Computed values

With PET-MAD-S 1.6 (machine-learned potential), we obtain for BeSnAs2 in R3m a unit cell volume (hexagonal axes, Z = 3) of 270.2 Å³ and a volume per atom of 22.52 Å³.
Calculations on Zn2Cu9Fe in P4/mmm with PET-OMat-S (machine-learned potential) yield a cell volume V of 146.3 Å³, a number of atoms in the cell of 12 and a volume per atom of 12.19 Å³.
Calculations on HfNb3Si3Ge in Pm with PET-MAD-S 1.6 (machine-learned potential) yield a cell volume V of 127.3 Å³ and a number of atoms in the cell of 8.
With r²SCAN+rVV10, we obtain for BiAu3I6 in C2/m a volume of the unit cell (20 atoms) of 733.2 Å³.